Crystal & Symmetry & Functional & Volume per atom [Å3/atom] \\
\hline
BaP2 & P2_1/c, monoclinic & DFT (r2SCAN) & 27.2 \\